Simulation summary

## Ti4Ta5C8O2 (space group P-3m1)
r2SCAN+rVV10 results
volume of the conventional unit cell: 210.3 Å³
number of formula units Z: 1

## Ba2AgAuO4 (space group C2/m)
DFT-HSE06 results
volume of the conventional unit cell: 286.7 Å³
number of atoms in the cell: 16
volume per atom: 17.92 Å³

## YPtAl5 (space group P4/mmm)
DFT-r2SCAN results
conventional cell volume: 127.2 Å³
number of formula units Z: 1

## Ge6 Mo1 Ti2 (space group C222, orthorhombic)
DFT-r2SCAN results
unit cell volume: 278.6 Å³
number of atoms in the cell: 18

## HfV15B16 (space group Pmm2)
DFT-r2SCAN results
volume of the unit cell: 294.7 Å³
number of formula units Z: 1

## Mg1 O5 Sn2 (space group Cmcm, orthorhombic)
DFT-r2SCAN results
unit-cell volume (Z = 4): 416.5 Å³

## Li3 Mn1 N3 Sr1 (space group R-3, rhombohedral)
DFT-r2SCAN results
unit cell volume (hexagonal axes): 557.3 Å³
number of atoms in the cell: 48
volume per atom: 11.61 Å³

## Co3 Mn2 Ni2 Pt1 (space group Cmmm, orthorhombic)
DFT-PBEsol results
volume of the unit cell: 178.6 Å³
number of formula units Z: 2

## Li2 Np1 Se3 (space group Cmmm, orthorhombic)
DFT-r2SCAN results
unit cell volume (12 atoms): 296.9 Å³
volume per atom: 24.74 Å³

## Au1 Br12 La7 (space group P-1, triclinic)
r2SCAN+rVV10 results
unit cell volume: 694.4 Å³
number of formula units Z: 1

## TiNbRu2 (space group Cmcm)
DFT-r2SCAN results
unit-cell volume: 241.6 Å³
number of formula units Z: 4

## Ce1 In3 Pd4 (space group P4/mmm, tetragonal)
DFT-PBE results
cell volume (Z = 1): 156.5 Å³